DFT results

Q: What does r²SCAN+rVV10 give for NaZnP [R3m]?
A: The net magnetic moment per formula unit is 0.00 μB.

Q: What does PBEsol give for TiAlO₃ [R3c, rhombohedral] (remark: another spin order may be lower)?
A: The net magnetic moment per formula unit is 1.0 μB.

Task: estimate the r2SCAN result for NiAgRb$_{2}$F$_{6}$ [Fm$\bar{3}$m].
Answer: net magnetic moment per formula unit 1.0 μB

Task: estimate the SCAN result for TaTiN$_{2}$O [Fmmm] (remark: another spin order may be lower).
Answer: net magnetic moment per formula unit 1.00 μB

Task: estimate the r2SCAN result for Al$_{3}$LaC$_{3}$ [R3m].
Answer: net magnetic moment per formula unit 0.00 μB

Q: What does r2SCAN give for LiAlSi [F-43m]?
A: The net magnetic moment per formula unit is 0.00 μB.

Task: estimate the r2SCAN result for rock-salt manganese(II) oxide [Fm$\bar{3}$m].
Answer: net magnetic moment per formula unit 0.00 μB

Q: What does rev-vdW-DF2 give for rhombohedral TiF3 [R-3c]?
A: The net magnetic moment per formula unit is 1.0 μB.